Simulation summary

1. Eu₂ScSbO₆ (Fm3̄m): HSE06 calculated least direct gap 2.97 eV, calculated band gap with spin-orbit coupling 2.67 eV